Crystal	Space group	Theory	Result
Ag2ZnGaS4	I-4	r2SCAN	electrons per atom (filled shells, Ga 4p) 1.7; electrons per atom (filled shells, S 3p) 4.9; band centre from the Fermi level (filled shells, S 3p) -2.79 eV
Sr8In2Sn	C2/m	r2SCAN	electrons per atom (filled shells, In 5s) 1.6; band centre from the Fermi level (filled shells, In 5s) -5.23 eV; electrons per atom (filled shells, In 5p) 3.8; band centre from the Fermi level (filled shells, In 5p) -1.06 eV; electrons per atom (filled shells, Sn 5s) 1.7; band centre from the Fermi level (filled shells, Sn 5s) -7.07 eV
C6H4CuN6O2	P2_1/m	r2SCAN+rVV10	electrons per atom (filled shells, Cu 3d) 9.3; band centre from the valence band top (filled shells, Cu 3d) -2.20 eV; electrons per atom (filled shells, C 2p) 2.3; band centre from the valence band top (filled shells, C 2p) -5.89 eV; electrons per atom (filled shells, O 2p) 4.7; band centre from the valence band top (filled shells, O 2p) -3.69 eV
TlMnPaSe4	P2_1/m	r2SCAN+rVV10	electrons per atom (filled shells, Tl 6s) 1.9; band centre from the valence band top (filled shells, Tl 6s) -4.93 eV; electrons per atom (filled shells, Tl 6p) 0.9; electrons per atom (filled shells, Mn 3d) 5.3; band centre from the valence band top (filled shells, Mn 3d) -3.14 eV; electrons per atom (filled shells, Pa 6d) 2.7
PdAs2O6	Pmna	r2SCAN	electrons per atom (filled shells, O 2p) 4.9; band centre from the valence band top (filled shells, O 2p) -3.96 eV
TiNbMoIr	F-43m	r2SCAN	electrons per atom (filled shells, Ti 3d) 2.8; band centre from the Fermi level (filled shells, Ti 3d) -2.49 eV; electrons per atom (filled shells, Nb 4d) 4.1; band centre from the Fermi level (filled shells, Nb 4d) -3.18 eV; electrons per atom (filled shells, Mo 4d) 5.5; band centre from the Fermi level (filled shells, Mo 4d) -2.28 eV
Sr2RhIr	Amm2	r2SCAN	electrons per atom (filled shells, Rh 4d) 8.6; band centre from the Fermi level (filled shells, Rh 4d) -2.38 eV; electrons per atom (filled shells, Ir 5d) 8.3; band centre from the Fermi level (filled shells, Ir 5d) -2.30 eV
SrPdZnSi2	I-4m2	r2SCAN	electrons per atom (filled shells, Pd 4d) 9.4; band centre from the Fermi level (filled shells, Pd 4d) -3.48 eV; electrons per atom (filled shells, Zn 3d) 9.9; band centre from the Fermi level (filled shells, Zn 3d) -7.60 eV; electrons per atom (filled shells, Si 3p) 3.5; band centre from the Fermi level (filled shells, Si 3p) -2.96 eV
Ti6VRh5	Immm	r2SCAN	electrons per atom (filled shells, Ti 3d) 2.8; band centre from the Fermi level (filled shells, Ti 3d) -2.54 eV; electrons per atom (filled shells, V 3d) 4.2; band centre from the Fermi level (filled shells, V 3d) -1.19 eV; electrons per atom (filled shells, Rh 4d) 8.3; band centre from the Fermi level (filled shells, Rh 4d) -3.69 eV
VRh5Zn4	P4/mmm	r2SCAN	electrons per atom (filled shells, V 3d) 3.7; band centre from the Fermi level (filled shells, V 3d) -2.65 eV; electrons per atom (filled shells, Rh 4d) 8.6; band centre from the Fermi level (filled shells, Rh 4d) -2.42 eV; electrons per atom (filled shells, Zn 3d) 10; band centre from the Fermi level (filled shells, Zn 3d) -6.85 eV
BaYMg2Au4	R-3m	r2SCAN	electrons per atom (filled shells, Ba 5p) 6.0; band centre from the Fermi level (filled shells, Ba 5p) -13.92 eV; electrons per atom (filled shells, Y 4d) 2.4; band centre from the Fermi level (filled shells, Y 4d) -2.83 eV; electrons per atom (filled shells, Au 5d) 9.8; band centre from the Fermi level (filled shells, Au 5d) -4.94 eV
BaTa(BF4)F6	P2/c	r2SCAN	electrons per atom (filled shells, Ba 5p) 6.0; band centre from the valence band top (filled shells, Ba 5p) -8.10 eV; electrons per atom (filled shells, Ta 5d) 2.0; band centre from the valence band top (filled shells, Ta 5d) -3.01 eV; electrons per atom (filled shells, B 2p) 0.8; band centre from the valence band top (filled shells, B 2p) -3.94 eV
UIrGe2	Immm	r2SCAN	electrons per atom (filled shells, Ge 4s) 1.3; band centre from the Fermi level (filled shells, Ge 4s) -9.07 eV; electrons per atom (filled shells, Ge 4p) 2.6; band centre from the Fermi level (filled shells, Ge 4p) -3.50 eV
Cu2Ga3	C2/c	r2SCAN	electrons per atom (filled shells, Cu 3d) 9.7; band centre from the Fermi level (filled shells, Cu 3d) -4.03 eV; electrons per atom (filled shells, Ga 4s) 1.2; band centre from the Fermi level (filled shells, Ga 4s) -6.84 eV; electrons per atom (filled shells, Ga 4p) 2.3; band centre from the Fermi level (filled shells, Ga 4p) -4.27 eV
Ag2TeO4	C2/c	r2SCAN	electrons per atom (filled shells, O 2p) 5.0; band centre from the valence band top (filled shells, O 2p) -3.85 eV
YMgZn2	P6_3/mmc	r2SCAN	electrons per atom (filled shells, Y 4d) 3.0; band centre from the Fermi level (filled shells, Y 4d) -1.98 eV; electrons per atom (filled shells, Zn 3d) 10; band centre from the Fermi level (filled shells, Zn 3d) -7.56 eV
HfFeSb	P-62m	r2SCAN	electrons per atom (filled shells, Hf 5d) 3.4; band centre from the Fermi level (filled shells, Hf 5d) -2.94 eV; electrons per atom (filled shells, Fe 3d) 6.9; band centre from the Fermi level (filled shells, Fe 3d) -2.52 eV; electrons per atom (filled shells, Sb 5s) 1.4; band centre from the Fermi level (filled shells, Sb 5s) -11.26 eV
LiHoPtSn	F-43m	r2SCAN	electrons per atom (filled shells, Sn 5p) 3.2; band centre from the valence band top (filled shells, Sn 5p) -2.94 eV
Mn2Pd2Au3	C2/m	r2SCAN	electrons per atom (filled shells, Mn 3d) 5.4; band centre from the Fermi level (filled shells, Mn 3d) -3.46 eV; electrons per atom (filled shells, Pd 4d) 9.5; band centre from the Fermi level (filled shells, Pd 4d) -2.74 eV; electrons per atom (filled shells, Au 5d) 9.7; band centre from the Fermi level (filled shells, Au 5d) -4.79 eV
CoRh2InB	P4/mmm	r2SCAN	electrons per atom (filled shells, Co 3d) 7.7; band centre from the Fermi level (filled shells, Co 3d) -2.34 eV; electrons per atom (filled shells, Rh 4d) 8.3; band centre from the Fermi level (filled shells, Rh 4d) -2.96 eV; electrons per atom (filled shells, In 5s) 1.1; band centre from the Fermi level (filled shells, In 5s) -6.64 eV
Sr2RhF7	P2_1/c	r2SCAN	electrons per atom (filled shells, Rh 4d) 7.1; band centre from the valence band top (filled shells, Rh 4d) -1.79 eV; electrons per atom (filled shells, F 2p) 5.7; band centre from the valence band top (filled shells, F 2p) -3.90 eV
La2BiN	P4/nmm	r2SCAN+rVV10	electrons per atom (filled shells, La 5d) 1.6; band centre from the Fermi level (filled shells, La 5d) -2.25 eV; electrons per atom (filled shells, La 4f) 0.2; band centre from the Fermi level (filled shells, La 4f) -1.72 eV; electrons per atom (filled shells, Bi 6s) 1.6; band centre from the Fermi level (filled shells, Bi 6s) -10.04 eV
Pd(AsF6)2	P-1	r2SCAN+rVV10	electrons per atom (filled shells, F 2p) 5.5; band centre from the valence band top (filled shells, F 2p) -3.07 eV
YNi3Al9	R32	r2SCAN	electrons per atom (filled shells, Y 4d) 2.5; band centre from the Fermi level (filled shells, Y 4d) -2.35 eV; electrons per atom (filled shells, Ni 3d) 8.9; band centre from the Fermi level (filled shells, Ni 3d) -2.57 eV; electrons per atom (filled shells, Al 3p) 2.2; band centre from the Fermi level (filled shells, Al 3p) -3.58 eV
Rb2MnCl2F4	I4/mmm	r2SCAN+U	electrons per atom (filled shells, Rb 4p) 6.0; band centre from the valence band top (filled shells, Rb 4p) -7.88 eV; electrons per atom (filled shells, Mn 3d) 4.7; band centre from the valence band top (filled shells, Mn 3d) -3.68 eV; electrons per atom (filled shells, Cl 3p) 5.5; band centre from the valence band top (filled shells, Cl 3p) -0.76 eV
AgSbO(SeO3)2	Cmcm	r2SCAN+rVV10	electrons per atom (filled shells, Se 4p) 2.0; band centre from the valence band top (filled shells, Se 4p) -5.95 eV; electrons per atom (filled shells, O 2p) 4.8; band centre from the valence band top (filled shells, O 2p) -3.93 eV
Sc5Cu4Ag	P4/mmm	r2SCAN	electrons per atom (filled shells, Sc 3d) 1.9; band centre from the Fermi level (filled shells, Sc 3d) -1.86 eV; electrons per atom (filled shells, Cu 3d) 9.7; band centre from the Fermi level (filled shells, Cu 3d) -3.37 eV; electrons per atom (filled shells, Ag 4d) 9.7; band centre from the Fermi level (filled shells, Ag 4d) -5.38 eV
Hf3PtAl3Ge2	P-62m	r2SCAN	electrons per atom (filled shells, Hf 5d) 3.2; band centre from the Fermi level (filled shells, Hf 5d) -2.76 eV; electrons per atom (filled shells, Pt 5d) 8.9; band centre from the Fermi level (filled shells, Pt 5d) -5.07 eV; electrons per atom (filled shells, Al 3p) 2.2; band centre from the Fermi level (filled shells, Al 3p) -4.43 eV
Ag3AuIn3O8	P-1	r2SCAN	electrons per atom (filled shells, In 5p) 0.7; band centre from the valence band top (filled shells, In 5p) -3.94 eV; electrons per atom (filled shells, O 2p) 4.9; band centre from the valence band top (filled shells, O 2p) -3.33 eV
C14H15ClO2S	P-1	r2SCAN+rVV10	electrons per atom (filled shells, C 2p) 2.8; band centre from the valence band top (filled shells, C 2p) -4.87 eV; electrons per atom (filled shells, H 1s) 0.7; band centre from the valence band top (filled shells, H 1s) -5.26 eV; electrons per atom (filled shells, O 2p) 4.5; band centre from the valence band top (filled shells, O 2p) -3.99 eV
FeRuAlSi	F-43m	r2SCAN	electrons per atom (filled shells, Fe 3d) 7.2; band centre from the Fermi level (filled shells, Fe 3d) -1.32 eV; electrons per atom (filled shells, Ru 4d) 7.7; band centre from the Fermi level (filled shells, Ru 4d) -2.90 eV; electrons per atom (filled shells, Al 3p) 2.1; band centre from the Fermi level (filled shells, Al 3p) -4.56 eV
PtAu2Zn2	Cmmm	r2SCAN	electrons per atom (filled shells, Pt 5d) 9.3; band centre from the Fermi level (filled shells, Pt 5d) -3.53 eV; electrons per atom (filled shells, Au 5d) 9.8; band centre from the Fermi level (filled shells, Au 5d) -4.70 eV; electrons per atom (filled shells, Zn 3d) 10; band centre from the Fermi level (filled shells, Zn 3d) -7.67 eV